Calculations on CaZn(SO4)2 (C2/m) with HSE06 yield a computed band gap of 7.09 eV.